First-principles data

formula  space group  system  theory  result
monoclinic titanium trisulphide (TiS₃)  P2₁/m, No. 11  -  a fit to the RPA's screening (on r2SCAN's bands)  inverse range of the screening 1.34 Å⁻¹
Cr3Fe2Si2  R3m  -  r²SCAN  shear modulus 125 GPa; Young's modulus 298 GPa; Poisson ratio 0.19; density 6.85 g/cm³; hydrostatic bulk modulus 161 GPa; universal anisotropy index 0.16
monoclinic Al₃As₅BIn  Cm, No. 8  -  HSE  volume 21.7 Å³ per atom
trigonal BrCl₃Sb₄Se₄  P3m1, No. 156  -  r2SCAN+D3(BJ)  mean electron mass 0.29 electron masses
orthorhombic MgO₆PdPt₂  Cmmm, No. 65  vacant Pt site, host decomposition products as atomic reservoirs  r2SCAN with HSE06 band edges  formation energy with Fermi level in mid gap 4.88 eV
tetragonal SeSi₂TeZr₂  P4mm, No. 99  -  r²SCAN  bulk modulus 52 GPa
tetragonal BeS₂Zn  I-42d, No. 122  temperature: 300 K  r²SCAN  median free path (heat carriers) 250 nm; median speed (heat carriers) 3.5 km/s; median lifetime (heat carriers) 72 ps
tetragonal Al₈Pt₃Sr₂  P4₂/nmc, No. 137  -  r²SCAN  calculated band gap with spin-orbit coupling 0.00 eV